K<sub>5</sub>SbO<sub>4</sub>F<sub>2</sub> (Amm2)
functional: r2SCAN
ΔE<sub>hull</sub>: 30 meV per atom
cohesive energy per atom: 3.77 eV/atom
crystal density: 2.88 g/cc
SOC-corrected formation energy: -2.104 eV/atom